Calculated properties

HISS predicts that Zn3PtMg3Ge2 in P-62m has a volume of the conventional unit cell (Z = 1) of 156.1 Å³.

PET-MAD-S 1.6 (machine-learned potential) gives ReSTe in F-43m a volume of the conventional unit cell of 1022 Å³, a number of formula units Z of 16 and a volume per atom of 21.30 Å³.

DFT (PBEsol) gives BeCd3Te4 in I-42m a unit cell volume (Z = 2) of 490.6 Å³.

r2SCAN meta-GGA gives AgPdAuIn in P3m1 a unit cell volume of 82.21 Å³ and a number of formula units Z of 1.

r2SCAN+rVV10 gives HgAu2SnSe4 in I222 a unit cell volume of 424.6 Å³ and a number of formula units Z of 2.

r2SCAN meta-GGA predicts that NiFe3CaP12 in R-3 has a cell volume V (hexagonal axes, Z = 3) of 705.8 Å³ and a volume per atom of 13.84 Å³.

r2SCAN meta-GGA gives Li5BSe4 in Pmmn a cell volume V of 380.2 Å³ and a number of formula units Z of 2.

PET-OMat-S (machine-learned potential) gives MgHgSiGeAs4 in I-4 a unit cell volume (16 atoms) of 404.1 Å³ and a volume per atom of 25.26 Å³.

r2SCAN meta-GGA predicts that YRbO2 in P6_3/mmc has a unit-cell volume (Z = 2) of 136.4 Å³.

SCAN predicts that InPS4 in I-4 has a unit-cell volume (Z = 2) of 294.8 Å³.

r2SCAN meta-GGA predicts that half-Heusler PtYSb has a unit-cell volume of 294.8 Å³ and a number of atoms in the cell of 12.

rigid-ion Morse (force field) predicts that ZnMg2O3 in P3m1 has a unit cell volume of 143.0 Å³, a number of formula units Z of 2 and a volume per atom of 11.92 Å³.

DFT (PBEsol) predicts that Ta6CN5 in P2/m has a unit cell volume (Z = 1) of 126.7 Å³ and a volume per atom of 10.56 Å³.

r2SCAN+D3(BJ) predicts that C6Cl6 in P2_1/c has a unit cell volume of 446.5 Å³ and a number of atoms in the cell of 24.

r2SCAN+SOC gives Ag4Nb in I4/m a unit cell volume of 172.4 Å³, a number of formula units Z of 2 and a volume per atom of 17.24 Å³.

DFT-LDA predicts that SnNiI6 in R3 has a conventional cell volume (hexagonal axes) of 776.7 Å³ and a number of formula units Z of 3.

optB86b-vdW predicts that AlInPSb in P3m1 has a unit cell volume of 109.8 Å³ and a number of formula units Z of 1.

r2SCAN meta-GGA gives GaIn5P6 in P3m1 a unit cell volume of 297.8 Å³ and a number of formula units Z of 1.

SCAN gives orthorhombic BaBr2 in Pnma a volume of the conventional unit cell (Z = 4) of 411.2 Å³.

rev-vdW-DF2 gives Sn3Ta2S10 in P-3m1 a unit cell volume of 321.0 Å³ and a number of atoms in the cell of 15.

DFT (PBEsol) gives laffittite (HgAgAsS3) a unit-cell volume of 515.8 Å³ and a number of formula units Z of 4.

r2SCAN meta-GGA gives PrRhS3 in Pnma a cell volume of 385.6 Å³, a number of atoms in the cell of 20 and a volume per atom of 19.28 Å³.

DFT (PBE) gives SnSc3N in Pm-3m a unit cell volume of 89.24 Å³, a number of formula units Z of 1 and a volume per atom of 17.85 Å³.

r2SCAN+rVV10 predicts that SnGeSe3 in P21/c has a volume of the conventional unit cell of 550.0 Å³, a number of atoms in the cell of 20 and a volume per atom of 27.50 Å³.

r2SCAN meta-GGA predicts that NiPtIr2Si4 in Pm has a volume of the unit cell (8 atoms) of 111.9 Å³.

DFT (PBEsol) gives SnGeSi2O8 in Pmmm a unit-cell volume of 112.7 Å³ and a number of atoms in the cell of 12.

r2SCAN meta-GGA gives BiSnK2 in Pbcm a unit cell volume of 597.8 Å³, a number of formula units Z of 4 and a volume per atom of 37.36 Å³.

DFT-LDA predicts that cubic antiperovskite Na3OCl has a unit-cell volume of 84.38 Å³, a number of atoms in the cell of 5 and a volume per atom of 16.88 Å³.

PET-OMat-S (machine-learned potential) gives Hf2BiKO6 in Amm2 a unit cell volume of 287.7 Å³ and a number of atoms in the cell of 20.

N12 predicts that Ti2NiP in P21/m has a volume of the conventional unit cell of 106.7 Å³ and a number of formula units Z of 2.

PET-MAD-S 1.6 (machine-learned potential) gives CsCl in P6_3/mmc a cell volume V of 209.6 Å³ and a number of atoms in the cell of 4.

r2SCAN+rVV10 gives TmTlS2 in R-3m a volume of the conventional unit cell (hexagonal axes, 12 atoms) of 298.8 Å³.